Task: estimate the DFT-r2SCAN result for TiCdGdSbO7 (Imma).
Answer: electron effective mass m* 2.20 m_0

Q: What does DFT-r2SCAN give for Ba2TlKF8 (P2/m)?
A: The electron effective mass m* is 1.20 m_0.

Task: estimate the DFT-r2SCAN result for tetragonal trisodium phosphate.
Answer: electron effective mass m* 0.52 m_0

Q: What does r²SCAN+D4 give for Cd4Zn2Se3STe2 (C2)?
A: The electron effective mass m* is 0.11 m_0.

Q: What does DFT-r2SCAN give for Li4DyHo3S8 (R-3m)?
A: The electron effective mass m* is 0.49 m_0.

Q: What does r²SCAN+rVV10 give for InScCs2I6 (Fm-3m)?
A: The electron effective mass m* is 3.70 m_0.

Q: What does DFT-PBEsol give for Al2GaYN4 (Pmm2)?
A: The electron effective mass m* is 0.53 m_0.

Q: What does r²SCAN+rVV10 give for C10H15N3O4 (Pc)?
A: The electron effective mass m* is 4.40 m_0.